formula; symmetry; case; observed; functional; remark; surface energy [J/m2]
monoclinic NbMo4; C2/m; (110) facet; -; r²SCAN; -; 3.20
1T-MoS2; P-3m1; (0001) surface; -; r2SCAN+rVV10; -; 0.22
rhombohedral ordered Cd0.75Zn0.25S0.25Te0.75; R3m; (11-20) facet, slab thickness = 4.4 Å; -; HSE; -; 0.18
trigonal PbMg17Zn18Se18S18; P3m1; (01-12) facet; -; r²SCAN; -; 0.65
tetragonal NaLi2CrO4; I-42m; (100) facet, slab thickness = 12.5 Å; -; HSE; doubtful: it includes the strain energy of another functional's geometry; 0.67
Zn3SeS2; Cc; (010) surface, ending in Zn2SeS over Zn2S2; -; r²SCAN; -; 0.48
tetragonal Co2CuAl3; P4/mmm; (101) facet, slab thickness = 5.4 Å; -; GGA-PBEsol; -; 2.52
Rb3Zn4As4Br; P4/mmm; (001) surface; -; r²SCAN; -; 0.31
orthorhombic Bi2MoO6; Cmce; (111) facet; -; r²SCAN; perhaps lowered by a distortion; 0.54
Cs2SnGe3O9; P63/m; (20-21) surface; -; r²SCAN; may be polar; 1.20
tetragonal Hf2Pd2InSb; I-42d; (101) facet, outermost layer half a layer of Pd, subsurface HfSb; -; r²SCAN; -; 1.70
monoclinic SiO2 (silicon dioxide); Cc; (110) facet; SiO2 (amorphous): mean surface energy 0.26 J/m² (296 K, total surface energy (enthalpy), heat of solution); GGA-PBEsol; -; 1.22
cubic Fe6Ga2N; Fm-3m; (110) facet; -; r²SCAN; -; 1.72
orthorhombic CsAgTe; Pmma; (010) facet; -; r²SCAN; -; 0.20
cubic CoPtZn2; Fm-3m; (110) facet, slab thickness = 4.2 Å; -; r²SCAN; -; 1.22
rhombohedral MgZr2; R-3m; (01-12) facet, outermost layer half a layer of Mg, subsurface Zr; -; r²SCAN; -; 1.49